First-principles data

Calculations on In4YAl3N8 in Cm with SCAN yield a conventional cell volume of 437.7 Å³, a number of formula units Z of 2 and a volume per atom of 13.68 Å³.

With DFT (PBE), we obtain for YZrF7 in Imma a conventional cell volume (Z = 4) of 777.6 Å³ and a volume per atom of 21.60 Å³.

With DFT (PBE), we obtain for CsBaBi in P4/nmm a conventional cell volume of 338.9 Å³ and a number of formula units Z of 2.

Calculations on MgRuZn2 in P4/mmm with DFT (r2SCAN) yield a conventional cell volume of 57.32 Å³ and a number of formula units Z of 1.

With DFT (PBEsol), we obtain for SrCoIn in Pnma a conventional cell volume of 264.9 Å³ and a number of formula units Z of 4.

With DFT (PBEsol), we obtain for Pd2Au2Al in I4/mmm a conventional cell volume of 152.6 Å³ and a number of atoms in the cell of 10.

Calculations on Ni6Al5Ge in Cmmm with r²SCAN+rVV10 yield a conventional cell volume (Z = 2) of 280.8 Å³ and a volume per atom of 11.70 Å³.

Calculations on Ba2SrAg in Pnma with MACE-MPA-0 (machine-learned potential) yield a conventional cell volume of 752.2 Å³, a number of formula units Z of 4 and a volume per atom of 47.01 Å³.

Calculations on Zr5C2N3 in P-6m2 with OFR2 yield a conventional cell volume (10 atoms) of 127.0 Å³.

Calculations on SrZr2O5 in Cmme with DFT (r2SCAN) yield a conventional cell volume (32 atoms) of 445.1 Å³.

Calculations on MoPd9Au2 in P4/mmm with DFT (r2SCAN) yield a conventional cell volume of 184.0 Å³ and a number of formula units Z of 1.

Calculations on Hg2TeS in P-4m2 with DFT (r2SCAN) yield a conventional cell volume of 122.3 Å³ and a number of formula units Z of 1.

Calculations on BaMgO2 in P3121 with DFT (LDA) yield a conventional cell volume of 196.9 Å³ and a number of formula units Z of 3.

With DFT (PBE), we obtain for CdZnTe2 in P-4m2 a conventional cell volume of 131.0 Å³ and a number of atoms in the cell of 4.

With revPBE, we obtain for tetragonal TlSe a conventional cell volume of 519.8 Å³ and a number of formula units Z of 8.

With DFT (r2SCAN), we obtain for ScMnRh2 in P4/mmm a conventional cell volume (Z = 1) of 61.16 Å³.

With MACE-MPA-0 (machine-learned potential), we obtain for FeZnAl in Fmm2 a conventional cell volume of 155.5 Å³ and a number of formula units Z of 4.

With PW91, we obtain for In2NTe in R-3m a conventional cell volume (hexagonal axes) of 258.0 Å³, a number of atoms in the cell of 12 and a volume per atom of 21.50 Å³.

With Stillinger-Weber (force field), we obtain for HgZnTe2 in R3m a conventional cell volume (hexagonal axes) of 741.4 Å³ and a number of formula units Z of 6.

With DFT (r2SCAN), we obtain for Cu2Ga2Sn in P-3m1 a conventional cell volume (5 atoms) of 87.17 Å³.

With PBE+D3(BJ), we obtain for MgSn2ZnO4 in P4/nmm a conventional cell volume of 234.8 Å³ and a number of formula units Z of 2.

Calculations on wurtzite GaP in P63mc with GFN1-xTB (tight binding) yield a conventional cell volume (Z = 2) of 90.16 Å³ and a volume per atom of 22.54 Å³.

Calculations on In2GaAlSe6 in C2/c with DFT (r2SCAN) yield a conventional cell volume of 1063 Å³ and a number of atoms in the cell of 40.

With r²SCAN+D3(BJ)-ATM, we obtain for LiLa2AgO2Se2 in P-4m2 a conventional cell volume of 154.5 Å³ and a number of atoms in the cell of 8.